Computed values

Formula  Space group  System  Method  Largest spin moment on one atom [μB]
ErAgOS  I-4m2  -  HSE06  2.965
hafnium molybdenum sulfide HfMoS4  P-4m2  at the lattice parameters of HfZrS4  PBEsol  1.531
TiVO4  Cmmm  (100) surface, 6.4 Å film  PBEsol  0.920